Computed values

CrNaP2S7 [#5]
functional: PBE
conventional cell volume: 548.1 Å³
number of atoms in the cell: 22

TaNb2C2 [#15]
functional: BEEF-vdW
conventional cell volume (20 atoms): 262.3 Å³
volume per atom: 13.11 Å³

Nb2Ba3S7 [#139]
functional: r2SCAN+rVV10
conventional cell volume (24 atoms): 591.1 Å³

Zr6ZnBi2 [P-62m]
functional: r2SCAN
conventional cell volume: 204.8 Å³
number of formula units Z: 1

Li5Mg3MoO8F [P1]
functional: r2SCAN
conventional cell volume: 162.4 Å³
number of atoms in the cell: 18

B1 scandium monosulfide
functional: r2SCAN+rVV10
conventional cell volume: 140.1 Å³
number of atoms in the cell: 8

YSiGeNbS8 [#119]
functional: PBE
conventional cell volume: 535.5 Å³
number of formula units Z: 2

manganese(II,III) oxide [#43]
functional: PET-OMat-S (machine-learned potential)
remark: doubtful
conventional cell volume: 669.3 Å³
number of formula units Z: 8

Zn4S3Te [#121]
functional: r2SCAN
conventional cell volume: 345.5 Å³
number of atoms in the cell: 16

NbTiB2 [#38]
functional: r2SCAN
conventional cell volume: 88.00 Å³
number of atoms in the cell: 8
volume per atom: 11.00 Å³

MgCaCs2Sb2 [#115]
functional: PBEsol
conventional cell volume (6 atoms): 230.8 Å³
volume per atom: 38.46 Å³

Hg4STe3 [#42]
functional: Stillinger-Weber (force field)
conventional cell volume: 1002 Å³
number of formula units Z: 4

BiCuK2F6 [#123]
functional: PET-MAD-S 1.6 (machine-learned potential)
conventional cell volume: 178.6 Å³
number of formula units Z: 1
volume per atom: 17.86 Å³

OsTeSe [#198]
functional: r2SCAN
conventional cell volume (Z = 4): 240.2 Å³

iron(III) fluoride [#204]
functional: r2SCAN
conventional cell volume (32 atoms): 426.9 Å³

Y2Zr2BiSb [Cmcm]
functional: PBEsol
conventional cell volume (Z = 4): 598.8 Å³